Simulation summary

r2SCAN gives SrNiSi (space group P-6m2) a formation energy from the elements of -0.42 eV/atom.

r2SCAN+U+rVV10 gives Ni(N2H5)2(SO4)2 (space group P-1) a formation energy from the elements of -0.90 eV/atom.